Simulation summary

hybrid DFT (HSE06) gives V(Au) in K2Au2SnS4 (P-1, #2) (crystallographic site 2i, (x, y, z) = (0.47, 0.28, 0.18)) a (+/-) charge transition level above the VBM of 1.00 eV and a (+/-) charge transition level below the CBM of 1.66 eV.
revPBE+D3 predicts that LaIr3 (R-3m, #166) has a net magnetic moment μ of 0.00 μB/atom.
r2SCAN+rVV10 gives AuAlTe2 (Cc, #9) an average net Bader charge per Au atom of -0.45 e, an average net Bader charge per Al atom of 2.01 e and an average net Bader charge per Te atom of -0.78 e.
r2SCAN+rVV10 gives a film of Sm(0001) (P63/mmc) on MoS2(0001) (R3m) (remark: this method failed a lab check: work of separation) a work of separation W_sep of 1.65 J/m^2.
r2SCAN+rVV10 gives K2LaCeTe4 (P2/m, #10) a size of the spin moment per cerium atom with spin-orbit interaction included of 1.04 μB.
DFT (r2SCAN) gives HfCu2Zn4 (I4/mmm, #139) a bulk modulus of 128 GPa.
r2SCAN+rVV10 predicts that Eu2AsI (R-3m, #166) has an ε_2^inter(3 eV) of 4.9 and an ε_2^inter(5 eV) of 5.7.
DFT (r2SCAN) gives Zr3Ir2Au3 (P-62m) a Zr-site V_zz of 8.72 ×10²¹ V/m², a Zr-site field-gradient asymmetry parameter of 0.24, a magnitude of e²qQ/h at the Zr site of 37.1 MHz and a highest nuclear quadrupole resonance frequency of zirconium of 11.0 MHz.
hybrid DFT (HSE06) gives RbHSeO4 (P1) an a-axis length of 4.667 Å, a unit-cell parameter b of 7.747 Å and a c-axis lattice parameter of 10.77 Å.
DFT (r2SCAN) predicts that LaYGaSn (Amm2, #38) has a DOS(E_F) (with SOC) of 0.42 per eV per atom.
DFT (r2SCAN) predicts that LaScTeO6 (P-31c) has a bandgap pressure coefficient α_P of 38.4 meV/GPa, a theoretical change in band gap per unit volumetric strain of -4.97 eV and a bulk modulus −V(∂P/∂V) of 130 GPa.
DFT (r2SCAN) gives Sillén X1 phase BaBiO2Br a V/N of 23.4 Å3/atom.